{"formula": "TiAu₂", "sg": "I4/mmm", "case": "+2.4% strain applied along the [100] axis", "xc": "r²SCAN", "density of states N(E) averaged over approximately E_F ± 0.2 eV [states/eV per atom]": 0.448, "avg. Fermi velocity v_F [10⁵ m/s]": 3.262, "spin polarization near the Fermi level [%]": 40.01, "highest spin magnetic moment among all atomic sites [μ_B]": 0.468, "ΔE vs. the undeformed cell [meV per atom]": -0.122, "σ (uniaxial, tension positive) [GPa]": -0.279}
{"formula": "Ta₃Ru₃Pd₂", "sg": "Pmmm", "xc": "WC", "density of states N(E) averaged over approximately E_F ± 0.2 eV [states/eV per atom]": 0.750}
{"formula": "Sc₃Te₂Se", "sg": "P3̄m1", "xc": "vdW-DF3-opt2", "density of states N(E) averaged over approximately E_F ± 0.2 eV [states/eV per atom]": 0.765}
{"formula": "CdAuSb", "sg": "P6₃mc", "case": "using the MgAuSb cell parameters", "xc": "OFR2", "density of states N(E) averaged over approximately E_F ± 0.2 eV [states/eV per atom]": 0.322}